DFT results

La$_2$PdPt$_4$Al$_3$ in P$\bar{4}$m2 by r2SCAN → energy above hull (E$_{hull}$) 81 meV per atom, cohesive energy E$_c$ 5.65 eV/atom, density of states at the Fermi level 0.40 per eV per atom, bare electronic specific heat coefficient γ 9.3 mJ/(mol K²), density ρ 10.66 g/cc, E$_{form}$ (SOC) -1.087 eV/atom
Ca$_{11}$Sb$_{10}$ in I4/mmm by r2SCAN+rVV10 → energy above hull (E$_{hull}$) 11 meV per atom, cohesive energy E$_c$ 3.62 eV/atom, density of states at the Fermi level 0.25 per eV per atom, bare electronic specific heat coefficient γ 12.2 mJ/(mol K²), density ρ 4.47 g/cc, E$_{form}$ (SOC) -1.128 eV/atom
PuNi$_2$GeH in Cmcm by r2SCAN → energy above hull (E$_{hull}$) 11 meV per atom, cohesive energy E$_c$ 4.24 eV/atom, density of states at the Fermi level 0.56 per eV per atom, bare electronic specific heat coefficient γ 6.55 mJ/(mol K²), density ρ 10.79 g/cc, E$_{form}$ (SOC) -0.487 eV/atom
Ni3AuSn6 in R-3m by r2SCAN → energy above hull (E$_{hull}$) 5 meV per atom, cohesive energy E$_c$ 3.86 eV/atom, density of states at the Fermi level 0.38 per eV per atom, bare electronic specific heat coefficient γ 8.9 mJ/(mol K²), density ρ 9.07 g/cc, E$_{form}$ (SOC) -0.163 eV/atom
Ta$_6$Mo$_2$Rh in C2/m by r2SCAN → energy above hull (E$_{hull}$) 0.0 meV per atom, cohesive energy E$_c$ 7.45 eV/atom, density of states at the Fermi level 0.37 per eV per atom, bare electronic specific heat coefficient γ 7.92 mJ/(mol K²), density ρ 15.08 g/cc, E$_{form}$ (SOC) -0.297 eV/atom
Tl3Ca2NpTe6 in C2/m by r2SCAN+rVV10 → energy above hull (E$_{hull}$) 74 meV per atom, cohesive energy E$_c$ 3.63 eV/atom, density of states at the Fermi level 0.20 per eV per atom, bare electronic specific heat coefficient γ 5.6 mJ/(mol K²), density ρ 6.84 g/cc, E$_{form}$ (SOC) -0.985 eV/atom
Mg$_{12}$PdIn$_3$ in P4/mmm by r2SCAN → energy above hull (E$_{hull}$) 29 meV per atom, cohesive energy E$_c$ 2.15 eV/atom, density of states at the Fermi level 0.38 per eV per atom, bare electronic specific heat coefficient γ 14.2 mJ/(mol K²), density ρ 3.64 g/cc
Zr2Co2Zn in Immm by r2SCAN → energy above hull (E$_{hull}$) 40 meV per atom, cohesive energy E$_c$ 4.74 eV/atom, density of states at the Fermi level 0.59 per eV per atom, bare electronic specific heat coefficient γ 6.90 mJ/(mol K²), density ρ 7.67 g/cc